Within DD-RSH-CAM, sodium tetrafluoroaluminate (NaAlF$_{4}$) in Cmcm, #63 is found to have a theoretical lowest direct band-to-band transition energy minus band gap in DD-RSH-CAM of 0.00 eV.
Within DD-RSH-CAM with spin-orbit coupling, cadmium hafnate (CdHfO$_{3}$) in R$\bar{3}$, #148 is found to have a theoretical lowest direct band-to-band transition energy minus band gap in DD-RSH-CAM of 0.14 eV.
half-Heusler LiCdP in F-43m was studied in DD-RSH-CAM with spin-orbit coupling, where its theoretical lowest direct band-to-band transition energy minus band gap in DD-RSH-CAM equals 0.00 eV.
Ba$_{3}$SbBO$_{3}$ in P6$_{3}$/mmc, #194 was studied in DD-RSH-CAM with spin-orbit coupling, where its theoretical lowest direct band-to-band transition energy minus band gap in DD-RSH-CAM equals 0.06 eV.
Within DD-RSH-CAM, α-boron trioxide is found to have a theoretical lowest direct band-to-band transition energy minus band gap in DD-RSH-CAM of 0.27 eV.
BaSi$_{4}$O$_{9}$ in P321, #150 was studied in DD-RSH-CAM with spin-orbit coupling, where its theoretical lowest direct band-to-band transition energy minus band gap in DD-RSH-CAM equals 0.00 eV.
InBiBa$_{2}$Se$_{5}$ in Cmc2$_{1}$, #36 was studied in DD-RSH-CAM with spin-orbit coupling, where its theoretical lowest direct band-to-band transition energy minus band gap in DD-RSH-CAM equals 0.31 eV.